| Compound | Symmetry | Theory | Result |
|---|---|---|---|
| Ca5UC4 | C2 | DFT-PBE | unit-cell volume 424.6 Å³; number of atoms in the cell 20 |
| MgLa2O4 | Cmce | MACE-MPA-0 (machine-learned potential) | unit-cell volume (Z = 4) 392.5 Å³ |
| TaAu3 | No. 187 | DFT-r2SCAN | unit-cell volume (Z = 1) 70.58 Å³ |
| Pd13Al2 | C2/m | DFT-PBEsol | unit-cell volume 431.4 Å³; number of formula units Z 2; volume per atom 14.38 Å³ |
| ideal β-cristobalite GeO2 | - | PBEsol+U | unit-cell volume (Z = 8) 502.3 Å³ |
| MoZrS4 | No. 65 | PET-OMat-S (machine-learned potential) | unit-cell volume (Z = 2) 254.2 Å³; volume per atom 21.19 Å³ |
| Zn3STe2 | No. 119 | DFT-PBE | unit-cell volume 314.3 Å³; number of formula units Z 2 |
| EuPdP | No. 194 | DFT-r2SCAN | unit-cell volume 123.7 Å³; number of formula units Z 2; volume per atom 20.62 Å³ |
| Ni2AuAg | No. 25 | DFT-PBEsol | unit-cell volume (Z = 1) 55.24 Å³ |
| Ga5Al3Sb8 | No. 156 | DFT (LDA) | unit-cell volume 447.8 Å³; number of formula units Z 1; volume per atom 27.99 Å³ |
| Be2H3BO5 | No. 1 | MACE-MPA-0+D3(BJ) (machine-learned potential) | unit-cell volume 90.25 Å³; number of formula units Z 1; volume per atom 8.204 Å³ |
| Ba2SrMg2As4 | C2/m | DFT-r2SCAN | unit-cell volume 514.7 Å³; number of formula units Z 2; volume per atom 28.60 Å³ |
| AuNi5Sn2 | No. 139 | DFT-r2SCAN | unit-cell volume (Z = 2) 217.2 Å³; volume per atom 13.58 Å³ |
| Y2Au3Si | No. 166 | r²SCAN+SOC | unit-cell volume (hexagonal axes) 354.8 Å³; number of formula units Z 3; volume per atom 19.71 Å³ |
| BiAl2S4 | No. 126 | r²SCAN+rVV10 | unit-cell volume (28 atoms) 670.9 Å³ |
| Y11WF36 | No. 1 | DFT-r2SCAN | unit-cell volume 551.5 Å³; number of formula units Z 1; volume per atom 11.49 Å³ |